Computed values

* Li2CuCoF6 [P21/c, No. 14]: r²SCAN+U Cu 3d orbital occupancy per atom 9.1, Cu 3d-band center vs. VBM (occupied states) -1.95 eV, Co 3d orbital occupancy per atom 7.1, Co 3d-band center vs. VBM (occupied states) -2.25 eV, F 2p orbital occupancy per atom 5.8, F 2p-band center vs. VBM (occupied states) -4.09 eV